DFT results

formula; symmetry; theory; sizes of the largest moments within atomic spheres (Eu) [μB]; sizes of the largest moments within atomic spheres (Mn) [μB]
Eu2MnSbO7; Imma, no. 74; HSE06; 5.89; 3.39